Compound  Space group  Theory  Result
trigonal Mg2In2S5  P-3m1  HSE  unit-cell volume 211.8 Å³; number of atoms in the cell 9; volume per atom 23.53 Å³
monoclinic Cu4ZnHgSn2Se6Te2  Cm  r²SCAN  volume of the conventional unit cell 808.0 Å³; number of formula units Z 2
tetragonal CaAlGe3  P4/nmm  r²SCAN  cell volume V 213.6 Å³; number of atoms in the cell 10
orthorhombic Sc3Sn  Pmmn  r²SCAN  volume of the conventional unit cell (8 atoms) 182.2 Å³
tetragonal CaCo2Si2  I4/mmm  GGA-PBEsol  unit-cell volume 145.1 Å³; number of atoms in the cell 10; volume per atom 14.51 Å³
tetragonal KLaMg2O4  P4/mmm  GGA-PBEsol  cell volume V (8 atoms) 116.0 Å³
Ni3Ag3Sn2  Pm  GGA-PBE  unit cell volume 129.0 Å³; number of atoms in the cell 8
hexagonal SrIrAl9  P63/mmc  r²SCAN  cell volume (Z = 2) 409.0 Å³
Tl2VCl3F3  Fmm2  PET-OMat-S (machine-learned potential)  unit cell volume (36 atoms) 889.4 Å³
orthorhombic ordered Ti0.75Zr0.25  Pmm2  r²SCAN  cell volume (4 atoms) 75.54 Å³; volume per atom 18.89 Å³
orthorhombic NiCu3  Pmmm  EAM (force field)  unit cell volume 46.44 Å³; number of formula units Z 1
cubic CaLiScIn  F-43m  r²SCAN  cell volume 395.9 Å³; number of formula units Z 4
antiperovskite Sr3GeO  Pnma  GGA-PBE  cell volume V 526.4 Å³; number of formula units Z 4
rhombohedral C3Si11  R3m  r²SCAN  cell volume (hexagonal axes) 656.0 Å³; number of atoms in the cell 42; volume per atom 15.62 Å³
trigonal HfZr2C3  P-3m1  r²SCAN+rVV10  unit cell volume (Z = 1) 76.86 Å³; volume per atom 12.81 Å³
tetragonal Zr2SiGeO8  I-4m2  MACE-MPA-0+D3(BJ) (machine-learned potential)  unit cell volume 279.0 Å³; number of formula units Z 2